Computed values

r²SCAN predicts that argon in an interstitial position (Arᵢ) in MgRu₂O₆ [P4₂/mnm] has a binding energy of a single interstitial Ar atom of -6.18 eV, a partial atomic volume of a single added Ar atom of 15.8 Å3 and a change in total magnetic moment of the cell on adding one Ar atom of 0.00 μB.